Calculated properties

formula & space group & system & theory & result \\
\hline
Au1 C2 Hg1 Ti4 & P-6m2 & - & r²SCAN & cell volume per atom 14.3 Å3/atom \\
Ba1 O4 Tm2 & Pnma & neutral Tm vacancy, Wyckoff 4c, x = 0.07, y = 0.25, z = 0.39, thulium-rich & r²SCAN & formation energy of the unrelaxed defect 15.33 eV; ΔM_tot (excluding 4f moments) 1 μB \\